DFT results

- hexagonal DyCuSi (space group P6₃/mmc): r2SCAN (remark: other calculations of this phase find no net moment) magnetic moment per formula unit 4.96 μB
- triclinic Na₅Mn₃F₁₂ (space group P-1): r²SCAN+U net magnetic moment 4.0 μB per formula unit
- monoclinic Rb₄In₂S₅ (space group C2): r2SCAN total spin moment per formula unit 0.00 μB
- triclinic Ni₇RhPt₂ (space group P-1): r2SCAN net magnetic moment 6.71 μB/formula unit
- alpha-Bi2O3 (space group P21/c): HSE06 net magnetic moment per f.u. 0.00 μB
- NbMn6O12 (space group R-3): PBE+U (remark: another spin order may be lower) magnetic moment 23.01 μB/formula unit
- Cu6CdGeS8 (space group F-43m): HSE06 net magnetic moment 0.00 μB per formula unit
- tetragonal Ni₅Ge₃ (space group I4/mmm): r2SCAN magnetic moment 0.00 μB per formula unit
- monoclinic Cd₇In₅ (space group C2/m): r2SCAN magnetic moment per formula unit 0.00 μB
- Mo2FePt (space group P4/mmm): r2SCAN magnetic moment 0.00 μB per formula unit
- monoclinic MnPO₄ (space group P2₁/c): r²SCAN+U+rVV10 M_tot 4.00 μB per formula unit
- cubic TmHg (space group Pm-3m): r2SCAN (remark: other calculations of this phase find no net moment) M_tot 1.51 μB per formula unit
- DyRuSi2 (space group Immm): r2SCAN (remark: 4f moments left out) net moment 0.00 μB/formula unit
- hexagonal SmPdP (space group P6₃/mmc): HSE06 (remark: other calculations of this phase find no net moment) total magnetic moment per formula unit 5.12 μB
- hexagonal Ti₂VAl₅B₁₆ (space group P6/mmm): r2SCAN magnetic moment 0.00 μB per formula unit
- rhombohedral NaDySe₂ (space group R-3m): PBEsol (remark: other calculations of this phase find no net moment) net moment 5.0 μB/formula unit